Calculated properties

crystal & space group & theory & result \\
\hline
monoclinic HfSi₂N₄ & Pm, #6 & MACE-MPA-0 (machine-learned potential) & unit cell volume 173.9 Å³; number of formula units Z 2; volume per atom 12.42 Å³ \\
4H-Si & P6₃/mmc, #194 & DFT (LDA) & unit cell volume (8 atoms) 156.4 Å³ \\
TmN & Fm-3m & DFT-r2SCAN & conventional cell volume (Z = 4) 109.4 Å³; volume per atom 13.68 Å³ \\
rhombohedral Zr₃TaZn₈ & R3m, #160 & DFT-r2SCAN & conventional cell volume (hexagonal axes) 576.7 Å³; number of atoms in the cell 36; volume per atom 16.02 Å³ \\
ZnMoN2 & P63/mmc & DFT-HSE06 & volume of the unit cell 78.08 Å³; number of atoms in the cell 8 \\
monoclinic CdB₂O₂(OH)₄ & C2/c, #15 & DFT-r2SCAN & volume of the unit cell 406.1 Å³; number of atoms in the cell 52 \\
trigonal LaLuO₃ & P3m1, #156 & SevenNet-l3i5+D3(BJ) (machine-learned potential) & cell volume 71.93 Å³; number of atoms in the cell 5; volume per atom 14.39 Å³ \\
tetragonal MoAl₃ & I4/mmm, #139 & DFT-PBE & volume of the unit cell (8 atoms) 121.7 Å³; volume per atom 15.21 Å³ \\
hexagonal SrPdO₃ & P6₃mc, #186 & TPSS & cell volume 142.1 Å³; number of atoms in the cell 10 \\
CsSi & I-42m & r²SCAN+rVV10 & unit cell volume (16 atoms) 660.0 Å³ \\
cubic CsK₃F₄ & Pm-3m, #221 & DFT-PBEsol & cell volume (8 atoms) 169.7 Å³; volume per atom 21.22 Å³ \\
tetragonal Sr₃HfZr₂O₉ & P4/mmm, #123 & SevenNet-0 (machine-learned potential) & unit cell volume (Z = 1) 219.0 Å³ \\
monoclinic LiCa₄N₂F₃ & C2/m, #12 & DFT-r2SCAN & unit-cell volume (20 atoms) 295.6 Å³ \\
orthorhombic Rb₂TlSbO₄ & Imm2, #44 & DFT-PBEsol & volume of the unit cell 353.8 Å³; number of formula units Z 2 \\
rhombohedral In₃GaO₆ & R3, #146 & r²SCAN+rVV10 & conventional cell volume (hexagonal axes) 353.7 Å³; number of atoms in the cell 30; volume per atom 11.79 Å³ \\
cubic MgMnTi₄O₈ & F-43m, #216 & DFT-PBEsol & unit cell volume (56 atoms) 601.8 Å³ \\
chalcopyrite AgGaS₂ & I-42d, #122 & DFT-PBEsol & unit cell volume (16 atoms) 338.6 Å³ \\
orthorhombic Y₄SbTe₃ & Cmmm, #65 & DFT-r2SCAN & unit cell volume 472.5 Å³; number of atoms in the cell 16 \\
Na2NCl & P-6m2 & DFT-PBE & unit-cell volume 156.8 Å³; number of formula units Z 2 \\
Ni2In-type Rb₂S & P6₃/mmc, #194 & DFT-PBEsol & unit-cell volume (6 atoms) 190.4 Å³; volume per atom 31.73 Å³ \\
Pb2Sn2Se2TeS & Cm & r²SCAN0 & unit cell volume 472.0 Å³; number of formula units Z 2 \\
ZrTiS4 & P21/m & DFT-PBEsol & unit cell volume (12 atoms) 219.5 Å³; volume per atom 18.29 Å³ \\
monoclinic RuIrS₄ & P2₁/c, #14 & DFT-PBEsol & cell volume V (Z = 2) 177.3 Å³; volume per atom 14.77 Å³ \\
tetragonal AlLaZnIn₂ & I-4m2, #119 & DFT-PBEsol & unit cell volume 230.2 Å³; number of atoms in the cell 10 \\